Simulation summary

a learned potential, harmonic, at constant volume, on a structure that the potential relaxed and DFT didn't predicts that ZnAl2GeN4 in Pmn21 (element: Ge) has a harmonic heat capacity at 298 K by a learned potential of 128.0 J/(mol K).

a learned potential, harmonic, at constant volume, on a structure that the potential relaxed and DFT didn't predicts that monoclinic ZnCN₂ (zinc cyanamide) in C2/c, no. 15 has a harmonic heat capacity at 298 K by a learned potential of 65.6 J/(mol K).

a learned potential, harmonic, at constant volume, on a structure that the potential relaxed and DFT didn't gives rhombohedral KNa₃Ca₄B₄O₁₂ in R3, no. 146 a harmonic heat capacity at 298 K by a learned potential of 415 J/(mol K).

a learned potential, harmonic, at constant volume, on a structure that the potential relaxed and DFT didn't predicts that tetragonal LaAgOSe in P4/nmm, no. 129 (element: Ag) has a harmonic heat capacity at 298 K by a learned potential of 91.2 J/(mol K).

a learned potential, harmonic, at constant volume, on a structure that the potential relaxed and DFT didn't predicts that LiScZn6 in Fm-3m has a harmonic heat capacity at 298 K by a learned potential of 190.4 J/(mol K).

a learned potential, harmonic, at constant volume, on a structure that the potential relaxed and DFT didn't predicts that hexagonal Ti₃C₂O in P6₃/mmc, no. 194 (element: O) has a harmonic heat capacity at 298 K by a learned potential of 106.8 J/(mol K).

a learned potential, harmonic, at constant volume, on a structure that the potential relaxed and DFT didn't predicts that monoclinic KNaI₂O₆ in Pc, no. 7 (element: K) has a harmonic heat capacity at 298 K by a learned potential of 201 J/(mol K).

a learned potential, harmonic, at constant volume, on a structure that the potential relaxed and DFT didn't gives orthorhombic RbGaH₂ in Cmcm, no. 63 a harmonic heat capacity at 298 K by a learned potential of 65.2 J/(mol K).

a learned potential, harmonic, at constant volume, on a structure that the potential relaxed and DFT didn't predicts that LiYCSe in C2/m has a harmonic heat capacity at 298 K by a learned potential of 82.8 J/(mol K).

a learned potential, harmonic, at constant volume, on a structure that the potential relaxed and DFT didn't predicts that rhombohedral KSr₃SbO₆ in R3̄c, no. 167 (element: Sb) has a harmonic heat capacity at 298 K by a learned potential of 227 J/(mol K).

a learned potential, harmonic, at constant volume, on a structure that the potential relaxed and DFT didn't predicts that rhombohedral Ca₃CoScO₆ in R3̄c, no. 167 (element: Ca) has a harmonic heat capacity at 298 K by a learned potential of 211 J/(mol K).

a learned potential, harmonic, at constant volume, on a structure that the potential relaxed and DFT didn't gives orthorhombic RuRhSn in Pnma, no. 62 (element: Sn) a harmonic heat capacity at 298 K by a learned potential of 71.1 J/(mol K).

a learned potential, harmonic, at constant volume, on a structure that the potential relaxed and DFT didn't gives Hf5Ge3Si in P63/mcm a harmonic heat capacity at 298 K by a learned potential of 210.6 J/(mol K).

a learned potential, harmonic, at constant volume, on a structure that the potential relaxed and DFT didn't predicts that Zr2TiMoGa2 in Immm has a harmonic heat capacity at 298 K by a learned potential of 139.8 J/(mol K).

a learned potential, harmonic, at constant volume, on a structure that the potential relaxed and DFT didn't predicts that cubic SrPtBe in P2₁3, no. 198 has a harmonic heat capacity at 298 K by a learned potential of 67.2 J/(mol K).

a learned potential, harmonic, at constant volume, on a structure that the potential relaxed and DFT didn't predicts that Ge4Ir2S5 in Cmc21 has a harmonic heat capacity at 298 K by a learned potential of 243 J/(mol K).